Compound & Space group & Case & Theory & Result \\
\hline
Ti3Ru2Sn3 & P-62m & 119Sn Mössbauer parameters & r2SCAN & isomer shift against CaSnO3 or SnO2 (Sn) 1.74 mm/s; quadrupole splitting (Sn) 1.13 mm/s; field gradient Vzz (Sn) -13.0 ×10²¹ V/m²; field gradient's asymmetry (Sn) 0.53 \\
Ga4SiC4 & P63mc & +1.5% biaxial strain in the (0001) plane & PBE0 & calculated smallest direct gap 3.460 eV \\
Zr6Ru5Ir & Immm & - & r2SCAN & resistivity times mean free path along worst axis 17.8 ×10⁻¹⁶ Ω m² \\
La6Rh4Pd & I-42m & - & r2SCAN & mean interband ε2 from 800 to 2500 nm 32 \\